First-principles data

orthorhombic ordered K<sub>2</sub>Mg<sub>0.5</sub>Cd<sub>0.5</sub>O<sub>2</sub> (space group I222) was studied in r2SCAN, where its volumetric mass density equals 3.28 g/cm3, its ΔE vs. competing phases equals 32 meV/atom and its cohesive energy equals 3.34 eV per atom. hexagonal Ba<sub>2</sub>P<sub>2</sub>STh (space group P6<sub>3</sub>/mmc) was studied in r²SCAN+rVV10, where its volumetric mass density equals 5.43 g/cm3 and its cohesive energy equals 5.33 eV per atom.